When a random alloy of BeTe0.892Se0.108 in F-43m is calculated with r²SCAN, the mixing energy per atom (ΔE_mix) is 12.5 meV/atom, the mixing enthalpy interaction parameter is 0.260 eV per shared site, the volumetric mass density is 4.96 g/cc and the relative excess volume V^E/V_Vegard is 0.0 %.
We ran r²SCAN on a random alloy of Ba0.892Ca0.108O in Fm-3m and found that its mixing energy per atom (ΔE_mix) is 35.0 meV/atom, its mixing enthalpy interaction parameter is 0.728 eV per shared site, its volumetric mass density is 5.78 g/cc and its relative excess volume V^E/V_Vegard is 0.6 %.
When a random alloy of Mg2.625Sn0.375N2 in Ia-3 is calculated with r²SCAN, the mixing energy per atom (ΔE_mix) is 66.8 meV/atom, the mixing enthalpy interaction parameter is 1.018 eV per shared site, the volumetric mass density is 3.48 g/cc and the relative excess volume V^E/V_Vegard is 0.3 %.
We ran r²SCAN on a random alloy of CuAl0.5In0.5S2 in I-42d and found that its mixing energy per atom (ΔE_mix) is 9.8 meV/atom, its mixing enthalpy interaction parameter is 0.156 eV per shared site, its volumetric mass density is 4.17 g/cc and its relative excess volume V^E/V_Vegard is 0.0 %.
When a configurationally random alloy of CdGeP1.25As0.75 in I-42d is calculated with r²SCAN+rVV10, the mixing energy per atom (ΔE_mix) is 4.3 meV/atom, the mixing enthalpy interaction parameter is 0.036 eV per shared site, the volumetric mass density is 5.01 g/cc and the relative excess volume V^E/V_Vegard is -0.1 %.
We ran r²SCAN on a configurationally random alloy of BaRuCrAs2 in I4/mmm and found that its mixing energy per atom (ΔE_mix) is 45.9 meV/atom, its mixing enthalpy interaction parameter is 0.459 eV per shared site, its volumetric mass density is 6.62 g/cc and its relative excess volume V^E/V_Vegard is 0.1 %.
We ran r²SCAN+rVV10 on a configurationally random alloy of Pb0.371Zn0.629Te in F-43m (remark: The cell didn't keep the structure that is given, since its atoms moved up to 1.3 Å from their sites and it was strained by 11%, so its values are those of a distorted form) and found that its mixing energy per atom (ΔE_mix) is 5.7 meV/atom, its mixing enthalpy interaction parameter is 0.049 eV per shared site, its volumetric mass density is 6.43 g/cc and its relative excess volume V^E/V_Vegard is -6.1 %.
We ran r²SCAN on a configurationally random alloy of Zn0.143Mg0.857V2O6 in C2/m and found that its mixing energy per atom (ΔE_mix) is 0.2 meV/atom, its mixing enthalpy interaction parameter is 0.014 eV per shared site, its volumetric mass density is 3.75 g/cc and its relative excess volume V^E/V_Vegard is -0.1 %.